Simulation summary

r2SCAN+rVV10 gives ordered Cs0.25Rb0.75I (Pm-3m) a volume of 50.9 Å³/atom.